We ran DFT (r2SCAN) on CaMgGe3 (Pmn21) and found that its unit-cell volume (10 atoms) is 245.3 Å³ and its volume per atom is 24.53 Å³.
When Mg2AlIn3Se8 (R-3m) is calculated with PET-OMAD-S (machine-learned potential), the unit cell volume (hexagonal axes) is 1040 Å³ and the number of formula units Z is 3.